## cubic Na₃CaYTe₄ in P-43m, no. 215
PET-OMat-S (machine-learned potential) results
volume of the conventional unit cell: 350.0 Å³
number of atoms in the cell: 9

## trigonal Ca₃OTe₂ in P-3m1, no. 164
DFT (PBEsol) results
volume of the conventional unit cell: 146.2 Å³
number of atoms in the cell: 6
volume per atom: 24.37 Å³

## filled skutterudite CeFe₄Sb₁₂
DFT (r2SCAN) results
volume of the conventional unit cell (34 atoms): 762.6 Å³

## AlN in F-43m
DFT (r2SCAN) results
volume of the conventional unit cell: 83.29 Å³
number of formula units Z: 4